Simulation summary

Task: estimate the PET-OMat-S (machine-learned potential) result for Pd3Pt3SiGe2 (Pm).
Answer: conventional cell volume 138.9 Å³ and number of atoms in the cell 9

Q: What does r²SCAN+U give for CoSrO2 (I-42d, no. 122)?
A: The unit cell volume (Z = 4) is 225.6 Å³.